{"compound": "TbSF", "space_group": "P4/nmm", "method": "r2SCAN", "density ρ [g/cm3]": 7.11, "ΔE vs. competing phases [meV atom⁻¹]": -31, "measured": "density 7.04 g/cm³ (tetragonal PbFCl type, X-ray density)"}
{"compound": "OsCrSr₂O₆", "space_group": "R3̄", "method": "r2SCAN+U", "density ρ [g/cm3]": 7.16}
{"compound": "TiLiCl₄", "space_group": "Fmmm", "method": "r2SCAN+rVV10", "density ρ [g/cm3]": 2.54, "ΔE vs. competing phases [meV atom⁻¹]": 27, "cohesion energy [eV/atom]": 3.97}
{"compound": "AlCeSi", "space_group": "I4₁md", "method": "r2SCAN", "density ρ [g/cm3]": 4.92, "cohesion energy [eV/atom]": 4.77, "N(E_F) [per eV per atom]": 0.11}